Calculated properties

| Formula | Symmetry | Functional | Saturation magnetisation μ_0M_s [T] |
|---|---|---|---|
| niobium(IV) diphosphate (NbP2O7) | Pca21 | r²SCAN | 0.080 |